r²SCAN run on Ta2RhPd (I4/mmm) finished: unit cell volume (Z = 2) = 126.4 Å³
PET-MAD-S 1.6 (machine-learned potential) run on rhombohedral Bi finished: unit-cell volume (hexagonal axes) = 220.8 Å³, number of atoms in the cell = 6
GGA-PBEsol run on In2Ga2P3As (Pm) finished: unit-cell volume = 186.9 Å³, number of formula units Z = 1
PBE+D3(BJ) run on TaMoS4 (Cm) finished: conventional cell volume = 213.4 Å³, number of formula units Z = 2
r²SCAN run on V2SiGe (P21) finished: volume of the conventional unit cell = 109.1 Å³, number of formula units Z = 2, volume per atom = 13.63 Å³
HSE run on Pb3Sn2S4Se (I4mm) finished: unit cell volume = 533.3 Å³, number of formula units Z = 2
r²SCAN run on KCuPdO2 (Imma) finished: volume of the conventional unit cell = 335.4 Å³, number of atoms in the cell = 20
r2SCANh run on KAlSe2 (C2/c) finished: cell volume = 1807 Å³, number of formula units Z = 16, volume per atom = 28.24 Å³
r2SCAN+rVV10 run on RbCuHfTe2Se (Cmcm) finished: unit cell volume = 665.3 Å³, number of formula units Z = 4
PBE+D3(BJ) run on Bi4SeTe5 (Pm) finished: unit cell volume = 325.8 Å³, number of formula units Z = 1
r²SCAN run on CaHgCd2 (Cmcm) finished: volume of the unit cell (16 atoms) = 390.7 Å³
GGA-PBEsol run on TiSn3S4Te2Se2 (Cm) (remark: doubtful) finished: conventional cell volume (Z = 2) = 615.3 Å³
r²SCAN run on KCu2Se2 (I4/mmm) finished: unit cell volume (Z = 2) = 214.3 Å³
r2SCAN+rVV10 run on ordered Hg0.5Zn0.5As2 (F222) finished: volume of the unit cell (24 atoms) = 556.1 Å³
vdW-DF3-opt1 run on La4Y2C3Se3 (C2/m) finished: volume of the conventional unit cell = 543.5 Å³, number of atoms in the cell = 24
r2SCAN+rVV10 run on CsRb2Au3As2 (R-3m) finished: unit cell volume (hexagonal axes) = 716.4 Å³, number of formula units Z = 3, volume per atom = 29.85 Å³